At the PET-MAD-S 1.6 (machine-learned potential) level, tetragonal AuZn₂Ga (space group P4/mmm) shows a unit cell volume of 63.97 Å³ and a number of atoms in the cell of 4.
At the LDA+U level, cubic Sr₃MgO (space group Pm3̄m) shows a cell volume V (Z = 1) of 138.0 Å³ and a volume per atom of 27.61 Å³.